Calculated properties

r2SCAN with spin–orbit coupling gives holes in Sr3Ta2O8 (R-3m) a (S²σ/τ)_max at T = 300 K of 24 ×10¹⁰ W/(m K² s), a (S²σ/τ)_max at T = 600 K of 28 ×10¹⁰ W/(m K² s) and a (S²σ/τ)_max at T = 900 K of 28 ×10¹⁰ W/(m K² s).